First-principles data

Calculations on a Sb(0001)/SrF2(111) stack with r²SCAN+rVV10 (remark: this method failed a lab check: a work of adhesion's change between two substrates) yield an interface separation energy of 0.21 J/m², a work of adhesion (capped at twice the metal surface energy) of 0.21 J/m² and a Young contact angle θY of 108 degrees.
Calculations on cubic AlAs(110) deposited on tetragonal Ba2CaWO6(001) with r²SCAN+rVV10 yield a work of separation per unit area of 1.28 J/m², a minimum atom–atom distance between film and substrate of 1.79 Å and an interface dipole of 2.98 eV.
With r²SCAN+rVV10, we obtain for orthorhombic BiVO4(010) deposited on cubic ZnS(110) a work of separation per unit area of 0.447 J/m², a minimum atom–atom distance between film and substrate of 2.03 Å and an interface dipole of -0.287 eV.
With r²SCAN+rVV10, we obtain for face-centered cubic Au(100) deposited on orthorhombic AlO2H(100) (remark: this method failed a lab check: work of separation) a work of separation per unit area of 0.474 J/m².
With r²SCAN+rVV10, we obtain for hexagonal Ti2GaC(0001) deposited on hexagonal AlN(10-10), lattice match 4 (remark: this method failed a lab check: work of separation) a work of separation per unit area of 3.03 J/m².
With r²SCAN+rVV10, we obtain for orthorhombic P(010) deposited on cubic Si(100), lattice match 4 a work of separation per unit area of 0.984 J/m², a minimum atom–atom distance between film and substrate of 2.28 Å and an interface dipole of 0.265 eV.
With r²SCAN+rVV10, we obtain for P41212 TeO2(101) on P4/nmm SrHCl(001) a work of separation per unit area of 0.252 J/m², a minimum atom–atom distance between film and substrate of 2.88 Å and an interface dipole of -0.377 eV.
With r²SCAN+rVV10, we obtain for hexagonal InGaO3(10-10) deposited on hexagonal YSF(0001) a work of separation per unit area of 1.08 J/m², a minimum atom–atom distance between film and substrate of 1.84 Å and an interface dipole of -1.79 eV.
Calculations on orthorhombic CaNb2O4(010) deposited on layered hexagonal MgMoN2(0001) with r²SCAN+rVV10 yield a work of separation per unit area of 3.32 J/m² and a minimum atom–atom distance between film and substrate of 2.20 Å.
Calculations on monoclinic TiS3(001) deposited on monoclinic BiVO4(010) with r²SCAN+rVV10 yield a work of separation per unit area of 0.300 J/m², a minimum atom–atom distance between film and substrate of 2.94 Å and an interface dipole of -0.225 eV.
With r²SCAN+rVV10, we obtain for thortveitite-type In2Si2O7(010) deposited on rhombohedral Sb2Te2Se(0001) a work of separation per unit area of 0.51 J/m², a minimum atom–atom distance between film and substrate of 2.93 Å and an interface dipole of 0.87 eV.
With r²SCAN+rVV10, we obtain for R-3m CdCN2(11-20) on F-43m GaAs(110) a work of separation per unit area of 0.988 J/m², a minimum atom–atom distance between film and substrate of 2.02 Å and an interface dipole of -0.918 eV.